Calculated properties

Within DFT (r2SCAN), the (310) facet of cubic Ti4P3 (space group I-43d) (Ti-terminated, with P beneath) is found to have a work function of 3.66 eV.